Simulation summary

CoV4Se8 in C2/m | HSE06 (remark: doubtful: it includes the strain energy of another functional's geometry) | formation energy -0.94 eV per atom
CSi5 in C222 | r2SCAN | volume 16.3 Å³ per atom
CuNb5 in P4/mmm | PBEsol | elastic constant C33 270.6 GPa | elastic constant C44 31.65 GPa | Poisson's ratio (Hill average) 0.390 | longitudinal speed of sound in a polycrystal 5.210 km/s | transverse speed of sound in a polycrystal 2.211 km/s | elastic Debye temperature 292.1 K
ordered Mo0.5W0.5S3 in P4mm | AM05 | density of states within about 0.2 eV of the Fermi level 0.260 states/eV per atom
C21H21ClO3Sn in R3 | r²SCAN with spin–orbit coupling | valence spin splitting 0.00 meV | conduction spin splitting 0.00 meV
double perovskite OsCuSr2O6 | r²SCAN+U | width of hyperbolic range 0.00 eV | mean interband ε2 from 800 to 2500 nm 1.3
Sr4CuRu3O12 in I4/mmm | r²SCAN+U | quadrupole coupling size (Cu) 145 MHz | highest NQR line (Cu) 72.5 MHz
IrCoY6 in Pmc21 | r2SCAN | density 6.07 g/cm³
PbAt2, sheet, two layers, turned 180°, At over a deeper At | r²SCAN+rVV10 | binding energy of the two layers 0.196 J/m²
ZnCd2MgTe4 in I-4 | r2SCAN | refractive indices for light polarised (across c) 2.610 | refractive indices for light polarised (along c) 2.595
CuTa2 in I4/mmm, in the Ta2Pt lattice | HSE06 | lowest optical phonon at the zone centre (negative if imaginary) 89.73 cm⁻¹
SnPb2MgS4 in C2/m | HSE06 | calculated smallest direct gap 1.119 eV
In2CaSe3 in P-3m1 | r²SCAN+rVV10 | calculated band gap 0.00 eV
Al5As3Se3 in Cm, (010) surface | r2SCAN | surface energy 0.64 J/m²
YGeTe in P4/nmm | optB88-vdW | calculated band gap 0.00 eV
MnF5 (021) surface in P21, terminated by F over a half-occupied layer of F, F, F (out of MnF), a half-occupied layer of F, Mn, a half-occupied layer of F, F, MnF3 (out of MnF4) and F and, on the other side, terminated by F (out of MnF4) over a half-occupied layer of F, a half-occupied layer of F, Mn (out of MnF), a half-occupied layer of F and F | r²SCAN+rVV10 (remark: The electron affinity lies outside the usual range, so it may be wrong) | mean surface energy 0.13 J/m² | mean tensile surface stress averaged over directions -0.1 N/m
CdI2/Cu2WS4 vdW heterojunction | r²SCAN+rVV10 | binding energy 10.3 meV/Å² | spacing 3.51 Å | interface dipole -0.0520 eV
Y2Sb, slab model of the (001) surface, about 8 Å thick, with scandium in place of the outermost yttrium | r2SCAN | calculated band gap 0.00 eV
K2ZnS2O8 in P21/c | r2SCAN | mean Bader charge (K) 0.90 e | mean Bader charge (Zn) 1.46 e | mean Bader charge (S) 4.07 e | mean Bader charge (O) -1.43 e
BeCd3O4 in Pmn21 | r²SCAN with spin–orbit coupling (remark: The undoped crystal's own electrons and holes change the coefficient by 10 μV/K or more up to 10¹⁹ per cm³ at 900 K, and the second set's often at heavier doping and lower temperature too. Those values, of which some even have their sign reversed, hang on the gap, and on giving electrons and holes the same relaxation time. r2SCAN usually makes a gap too narrow. HSE06 gives these bands a gap of 1.84 eV) | undoped Seebeck coefficient (a, 600 K) -567 μV/K | undoped Seebeck coefficient (a, 900 K) -406 μV/K | undoped Seebeck coefficient (b, 600 K) -632 μV/K | undoped Seebeck coefficient (b, 900 K) -427 μV/K | undoped Seebeck coefficient (c, 600 K) -667 μV/K | undoped Seebeck coefficient (c, 900 K) -447 μV/K
AlGaS2Se in Cm | r2SCAN | lattice constant a 12.42 Å | lattice constant b 3.748 Å | lattice constant c 5.470 Å | density 3.453 g/cm³ | mean distance to the nearest neighbour 2.262 Å | β of the conventional cell 115.1 °
monoclinic ZrO2, C-F pair (C_O–F_O) | r2SCAN | transition level above valence band (+5/-1) 1.99 eV
GaZrSc in I4mm | r2SCAN | volume 20.6 Å³ per atom
fluorite-type TiH2, +2% strain along the [110] axis, no transverse cell relaxation | PBEsol | density of states within about 0.2 eV of the Fermi level 0.556 states/eV per atom | mean Fermi velocity 1.937 10⁵ m/s | energy relative to the unstrained cell 0.854 meV/atom | uniaxial stress, positive in tension 2.698 GPa